tetragonal V-Cr-Pt compound VCrPt6 in P4/mmm
functional: r²SCAN
magnetic moment per formula unit: 4.29 μB

rhombohedral NaErS2 (sodium erbium sulfide) in R-3m
functional: GGA-PBE
remark: other calculations of this phase find no net moment
magnetic moment per formula unit: 3.00 μB

tetragonal Ba1 N3 O3 Ti4 in I4/mmm
functional: r²SCAN
magnetic moment per formula unit: 0.00 μB

Tc2ZnSi3 in C2/c
functional: r²SCAN
magnetic moment per formula unit: 0.00 μB

tetragonal RaBaMn4P4 (radium barium manganese phosphide) in P4/mmm
functional: r²SCAN
magnetic moment per formula unit: 0.00 μB

tetragonal Co-Ru-Ni compound CoRu3Ni4 in P4/mmm
functional: PBEsol+SOC
remark: another spin order may be lower
magnetic moment per formula unit: 2.61 μB

cubic double perovskite Ba2CaOsO6
functional: r²SCAN
magnetic moment per formula unit: 2.0 μB

yttrium hypocarbide electride in R-3m
functional: HSE
magnetic moment per formula unit: 0.4 μB

Re2Sn2S7Se in P3m1
functional: LDA (VWN)
remark: another spin order may be lower
magnetic moment per formula unit: 1.53 μB

monoclinic As1 Cu1 Ga2 Se2 in Cm
functional: HSE06+D3
magnetic moment per formula unit: 0.00 μB

ZnIn2GeN4 in I-4
functional: r²SCAN
magnetic moment per formula unit: 0.00 μB

monoclinic HfTa2TiO8 (hafnium tantalum titanium oxide) in P2/m
functional: vdW-DF2
remark: another spin order may be lower
magnetic moment per formula unit: 1.36 μB

tetragonal KNaHgTe2 (potassium sodium mercury telluride) in I-4m2
functional: r²SCAN
magnetic moment per formula unit: 0.00 μB

hexagonal Al1 N1 O4 in P6_1
functional: r²SCAN
magnetic moment per formula unit: 0.00 μB

CuCo4InSe8 in F-43m
functional: r²SCAN
magnetic moment per formula unit: 0.00 μB

tetragonal Sc-Nb-Pd compound Sc3NbPd12 in P4/mmm
functional: r²SCAN
magnetic moment per formula unit: 0.00 μB

monoclinic sodium triniobate in C2/c
functional: GGA-PBEsol
magnetic moment per formula unit: 0.00 μB

trigonal Ba2 Co1 O2 Se2 Zn1 in P3m1
functional: HLE17
remark: not the ground state
magnetic moment per formula unit: 3.00 μB

rhombohedral Zr-Ti-Ni compound ZrTiNi6 in R-3m
functional: r²SCAN
magnetic moment per formula unit: 0.00 μB

ThCr2Si2-type NpCo2Si2
functional: DFT-LDA
magnetic moment per formula unit: 0.00 μB

tetragonal Sc-Ni-Pb-Sn compound Sc2Ni4PbSn in P4/mmm
functional: r²SCAN
magnetic moment per formula unit: 0.00 μB

4H-tin(IV) sulfide
functional: rev-vdW-DF2
magnetic moment per formula unit: 0.00 μB

triclinic Ba7Ta3O15 (barium tantalum oxide) in P1
functional: r²SCAN
magnetic moment per formula unit: 1.0 μB

tetragonal O5 Si1 U1 in P4/n
functional: r²SCAN
magnetic moment per formula unit: 0.00 μB

monoclinic sodium metathioantimonite
functional: r²SCAN
magnetic moment per formula unit: 0.00 μB

Zr2VIn3 in R-3m
functional: WC
remark: another spin order may be lower
magnetic moment per formula unit: 1.01 μB

hexagonal TlBiCdTe3 (thallium bismuth cadmium telluride) in P6_3mc
functional: r2SCAN+rVV10
magnetic moment per formula unit: 0.00 μB

tetragonal Ba-Ca-Mg compound BaCaMg in P4/nmm
functional: r²SCAN
magnetic moment per formula unit: 0.6 μB

KBiHf2O6 in R3
functional: GGA-PBE
magnetic moment per formula unit: 0.00 μB

tetragonal In2 O7 W1 in P4/nmm
functional: r2SCAN+rVV10
magnetic moment per formula unit: 0.00 μB

triclinic Cl1 Ge8 N31 Sr32 in P1
functional: r2SCANh
magnetic moment per formula unit: 0.00 μB

Fe2CoGa in Fm-3m
functional: revTPSS
magnetic moment per formula unit: 6.15 μB